Task: estimate the r2SCAN with HSE06's shift result for amorphous Sn58Zn30In12 oxide (remark: a learned potential made the glass).
Answer: index of refraction at 633 nm 2.087

Task: estimate the r2SCAN with HSE06's shift result for Zn–Al–Sn–O glass (20.6 at.% Zn, 16.3 at.% Al, 6 at.% Sn and 57.1 at.% O) (remark: a learned potential made the glass).
Answer: index of refraction at 633 nm 1.883